With r²SCAN+U, we obtain for NaLaCu2F8 [I422] a formation energy of -2.94 eV per atom.
With r2SCAN, we obtain for Ga₆Ru₅Co [Immm, No. 71] a formation energy of -0.30 eV per atom.
Calculations on tilasite (MgCaAsO₄F) with SevenNet-0 (machine-learned potential) yield a formation energy of -2.51 eV per atom.
With revPBE, we obtain for ZnDyCsTe₃ [Cmcm, No. 63] a formation energy of -1.12 eV per atom.
With LDA, we obtain for Cu₂SiTe₃ [Imm2, No. 44] (remark: doubtful: it includes the strain energy of another functional's geometry) a formation energy of -0.03 eV per atom.
Calculations on Cr₂W₃V₃ [Immm, No. 71] with r2SCAN yield a formation energy of 0.00 eV per atom.
With r2SCAN, we obtain for K-phase YSiO2N [C2/c] a formation energy of -2.88 eV per atom.
With r²SCAN+rVV10, we obtain for Fe₃Sb₂ [P6̄m2, No. 187] a formation energy of 0.17 eV per atom.
Calculations on Ta₈Ti [I4/mmm, No. 139] with PBEsol yield a formation energy of 0.02 eV per atom.
With optB88-vdW, we obtain for Cu₈WCr [P2/m, No. 10] (remark: doubtful: it includes the strain energy of another functional's geometry) a formation energy of 0.17 eV per atom.
Calculations on GaFeMnTi [F4̄3m, No. 216] with optB88-vdW yield a formation energy of -0.30 eV per atom.
With r²SCAN+D3(BJ), we obtain for In₄S₄TeSe [Imm2, No. 44] a formation energy of -0.70 eV per atom.
With r²SCAN+rVV10, we obtain for U₂KSe₆ [Pnma, No. 62] a formation energy of -1.31 eV per atom.
With r²SCAN+rVV10, we obtain for C₁₂H₁₆CaK₂N₁₂O₁₆ [C2/m, No. 12] a formation energy of -0.95 eV per atom.
With r2SCAN, we obtain for LaBaON [R3m, No. 160] a formation energy of -2.10 eV per atom.
Calculations on MgBi₄S₇ [Cm, No. 8] with r²SCAN+rVV10 yield a formation energy of -0.64 eV per atom.